Calculations on HfMn4Al (space group F-43m) with DFT (r2SCAN) yield a real dielectric function ε_1(633 nm) of -8.1 and an ε_2 at 633 nm of 29.
Calculations on Ag3Bi2SnSe6 (space group C2/m) with DFT (r2SCAN) yield a real dielectric function ε_1(633 nm) of 25 and an ε_2 at 633 nm of 13.
Calculations on Sc5Bi (space group Cmmm) with DFT (r2SCAN) yield a real dielectric function ε_1(633 nm) of 1.3 and an ε_2 at 633 nm of 14.
Calculations on BaAu2Ge (space group I-4m2) with DFT (r2SCAN) yield a real dielectric function ε_1(633 nm) of 14 and an ε_2 at 633 nm of 18.
Calculations on PtCuSi (space group Pnma) with DFT (r2SCAN) yield a real dielectric function ε_1(633 nm) of -1.7 and an ε_2 at 633 nm of 17.
Calculations on Hf4TaN4 (space group I4/m) with DFT (r2SCAN) yield a real dielectric function ε_1(633 nm) of -2.9 and an ε_2 at 633 nm of 22.
With DFT (r2SCAN), we obtain for CaCo2Si3 (space group Cmcm) a real dielectric function ε_1(633 nm) of 0.52 and an ε_2 at 633 nm of 17.
With DFT (r2SCAN), we obtain for EuFeOSe (space group P4/nmm) a real dielectric function ε_1(633 nm) of 6.5 and an ε_2 at 633 nm of 7.9.